Calculated properties

[HSE] RbCsF3 (Cm): calculated bandgap energy = 3.23 eV